{"formula": "monoclinic NaSbSe2", "sg": "Pc, No. 7", "xc": "r²SCANh", "magnetic moment [μB per atom]": 0.0}
{"formula": "tetragonal thorium dicarbide", "sg": "I4/mmm, No. 139", "xc": "r2SCAN", "magnetic moment [μB per atom]": 0.0}